FeLi2O3 (C2/m) | r2SCAN+U | distance to the next valence band of its spin 0.04 eV
NaCmF4 (P3) | r2SCAN | distance to the next valence band of its spin 0.00 eV | distance to the valence top of the other spin 0.05 eV